Calculations on orthorhombic Ba6Ag5Zn (Cmmm) with r²SCAN yield an energy above hull of 42 meV/atom, a cohesive energy of 2.55 eV/atom, a states at Fermi level of 0.96 per eV per atom, an unenhanced Sommerfeld coefficient of 27.1 mJ/(mol K²) and a density of 5.81 g/cm³.
Calculations on orthorhombic BaLa2NbN4 (Cmcm) with r²SCAN yield an energy above hull of 90 meV/atom, a cohesive energy of 5.76 eV/atom, a states at Fermi level of 0.37 per eV per atom, an unenhanced Sommerfeld coefficient of 7.04 mJ/(mol K²) and a density of 6.24 g/cm³.
Calculations on triclinic MoAu5P4 (P-1) with PET-MAD, harmonic, at constant volume, on a structure that the potential relaxed and DFT didn't yield a harmonic heat capacity at 298 K by a learned potential of 226 J/(mol K).
Calculations on orthorhombic Ca3InP3 (Pnma) with r²SCAN yield a vibrational entropy (50 K) of 17.5 J/(mol K), a vibrational entropy (100 K) of 65.1 J/(mol K), a vibrational entropy (200 K) of 152.6 J/(mol K), a vibrational entropy (298 K) of 214.9 J/(mol K), a vibrational entropy (600 K) of 331.8 J/(mol K) and a vibrational entropy (1000 K) of 420.0 J/(mol K).
Calculations on rhombohedral LaHfAs2 (R-3m) with r²SCAN yield an energy above hull of 20 meV/atom, a cohesive energy of 5.48 eV/atom, a states at Fermi level of 0.40 per eV per atom, an unenhanced Sommerfeld coefficient of 3.72 mJ/(mol K²), a density of 8.10 g/cm³ and a formation energy with spin-orbit coupling of -1.473 eV/atom.
Calculations on monoclinic La2Cu(SeO3)4 (P21/c) with r²SCAN yield an isochoric heat capacity (50 K) of 89 J/(mol K), an isochoric heat capacity (100 K) of 188 J/(mol K), an isochoric heat capacity (200 K) of 302 J/(mol K), an isochoric heat capacity (298 K) of 365 J/(mol K), an isochoric heat capacity (600 K) of 437 J/(mol K) and an isochoric heat capacity (1000 K) of 460 J/(mol K).
With r²SCAN, we obtain for orthorhombic AcNiGa2 (Cmmm) an energy above hull of 14 meV/atom, a cohesive energy of 4.06 eV/atom, a states at Fermi level of 0.68 per eV per atom, an unenhanced Sommerfeld coefficient of 6.44 mJ/(mol K²), a density of 8.36 g/cm³ and a formation energy with spin-orbit coupling of -0.601 eV/atom.
Calculations on NiCu4Au3 (I4/mmm) with r²SCAN yield an energy above hull of 39 meV/atom, a cohesive energy of 3.82 eV/atom, a states at Fermi level of 0.30 per eV per atom, an unenhanced Sommerfeld coefficient of 5.68 mJ/(mol K²), a density of 13.75 g/cm³ and a formation energy with spin-orbit coupling of -0.021 eV/atom.
With r²SCAN, we obtain for tetragonal RuIrCu (P4/nmm) an energy above hull of 77 meV/atom, a cohesive energy of 5.73 eV/atom, a states at Fermi level of 0.74 per eV per atom, an unenhanced Sommerfeld coefficient of 5.25 mJ/(mol K²), a density of 15.01 g/cm³ and a formation energy with spin-orbit coupling of 0.036 eV/atom.
Calculations on monoclinic Cu3O4 (P21/c) with r²SCAN yield an energy above hull of 0.0 meV/atom, a cohesive energy of 3.96 eV/atom, a states at Fermi level of 0.35 per eV per atom, an unenhanced Sommerfeld coefficient of 5.74 mJ/(mol K²) and a density of 5.96 g/cm³.
With PBEsol+DMFT, we obtain for hexagonal W3V2C5 (P-6m2) an electronic heat capacity coefficient γ of 14.09 mJ/(mol K²).
Calculations on tetragonal RhIr2 (I4/mmm) with r²SCAN yield an energy above hull of 8 meV/atom, a cohesive energy of 6.58 eV/atom, a states at Fermi level of 0.92 per eV per atom, an unenhanced Sommerfeld coefficient of 6.54 mJ/(mol K²), a density of 19.21 g/cm³ and a formation energy with spin-orbit coupling of -0.027 eV/atom.
Calculations on Zr0.79Nb0.21 glass with r²SCAN (remark: a learned potential made the glass; some cells are partly ordered) yield a vibrational entropy at 300 K of 4.82 k_B per atom and a zero-point energy of 23.7 meV/atom.
Calculations on rhombohedral Rb4PaNp3Te8 (R-3m) with r²SCAN+rVV10 yield an energy above hull of 9 meV/atom, a cohesive energy of 4.16 eV/atom, a states at Fermi level of 0.24 per eV per atom, an unenhanced Sommerfeld coefficient of 9.0 mJ/(mol K²), a density of 6.24 g/cm³ and a formation energy with spin-orbit coupling of -1.308 eV/atom.
Calculations on tetragonal Rh5SnSi (P4/mmm) with r²SCAN yield an energy above hull of 86 meV/atom, a cohesive energy of 5.42 eV/atom, a states at Fermi level of 0.72 per eV per atom, an unenhanced Sommerfeld coefficient of 11.83 mJ/(mol K²), a density of 10.55 g/cm³ and a formation energy with spin-orbit coupling of -0.396 eV/atom.
Calculations on monoclinic Sc2HI3 (C2/m) with r²SCAN+rVV10 yield an energy above hull of 36 meV/atom, a cohesive energy of 3.66 eV/atom, a states at Fermi level of 0.21 per eV per atom, an unenhanced Sommerfeld coefficient of 2.94 mJ/(mol K²), a density of 4.56 g/cm³ and a formation energy with spin-orbit coupling of -1.126 eV/atom.